With r2SCAN meta-GGA, we obtain for the Tm-Ag-Sn compound TmAgSn (P63mc, #186) (remark: 4f levels left out) a calculated energy gap of 0.00 eV.